Q: What does r2SCAN give for Ca<sub>2</sub>ZrPt<sub>3</sub>Ge<sub>4</sub> (space group P-4m2, no. 115)?
A: The EFG tensor eigenvalue V<sub>zz</sub> for Ca is 1.22 ×10²¹ V/m², the Ca-site field-gradient asymmetry parameter is 0.55, the Ca quadrupolar coupling constant C<sub>Q</sub> (absolute value) is 1.21 MHz, the maximum calcium nuclear quadrupole resonance (NQR) frequency is 0.250 MHz, the EFG tensor eigenvalue V<sub>zz</sub> for Zr is 2.46 ×10²¹ V/m² and the Zr-site field-gradient asymmetry parameter is 0.00.